DFT results

Crystal; Space group; Method; Remark; Result
Be12Zr; I4/mmm; PBE; -; "cell volume V 236.9 Å³; number of formula units Z 2"
CaCuAs2; Pnma; r2SCAN; -; cell volume V (Z = 4) 318.9 Å³
TmPd4Al; I4/mmm; r2SCAN; -; "cell volume V (24 atoms) 379.4 Å³; volume per atom 15.81 Å³"
TiNb2B6; R-3m; LDA; -; cell volume V (hexagonal axes, Z = 3) 234.0 Å³
TiMoC; Cm; PBEsol; -; cell volume V (Z = 6) 221.2 Å³
CaMgTi2O6; Pmn21; BEEF-vdW; -; cell volume V (Z = 2) 218.1 Å³
KAg3Se2; C2/m; r2SCAN+rVV10; -; "cell volume V 562.8 Å³; number of atoms in the cell 24; volume per atom 23.45 Å³"
Li18Sn5Si3; P3m1; PBE; -; "cell volume V 458.1 Å³; number of formula units Z 1"
Tl2ZnAlTe5; Imm2; r2SCAN+rVV10; -; "cell volume V 577.3 Å³; number of atoms in the cell 18"
Fe4NiPt5Cu2; I4/mmm; PBEsol; -; "cell volume V 311.1 Å³; number of formula units Z 2"
InGaN2; Cm; MACE-MPA-0 (machine-learned potential); -; cell volume V (16 atoms) 220.2 Å³
Ge4TeSeS4; P1; PET-MAD-S 1.6 (machine-learned potential); doubtful: it relaxed to a cell whose proportions differ from the given one's by over 8%; "cell volume V 342.6 Å³; number of atoms in the cell 10"
Sn3GeS2Se6; P3m1; optB88-vdW; -; "cell volume V 307.5 Å³; number of formula units Z 1"
Rb2C2O5; P21; r2SCAN; -; cell volume V (18 atoms) 283.7 Å³
WMoB; P3m1; PET-OMat-S (machine-learned potential); -; cell volume V (Z = 1) 38.97 Å³
V4Ir; C2/m; r2SCAN; -; cell volume V (Z = 2) 133.0 Å³
Mn3Pb; Fm-3m; r2SCAN; not the ground state; "cell volume V (16 atoms) 284.5 Å³; volume per atom 17.78 Å³"
TiAuP; Pnma; r2SCAN+rVV10; -; "cell volume V 193.6 Å³; number of atoms in the cell 12"
gallium(II) selenide; Fm-3m; PBEsol; -; "cell volume V 160.1 Å³; number of atoms in the cell 8"
La2Ni8AlGa; P-6m2; MACE-MPA-0 (machine-learned potential); -; cell volume V (12 atoms) 179.8 Å³
KBi(CO3)2; C2/c; r2SCAN; -; "cell volume V (40 atoms) 556.4 Å³; volume per atom 13.91 Å³"
CrAg8; I4/mmm; HSE06; -; "cell volume V 318.5 Å³; number of atoms in the cell 18; volume per atom 17.69 Å³"
CdBe3Te4; I-42m; r2SCAN+rVV10; -; "cell volume V (16 atoms) 401.1 Å³; volume per atom 25.07 Å³"
P-Ti3AlC; -; PBE; -; cell volume V (Z = 1) 73.08 Å³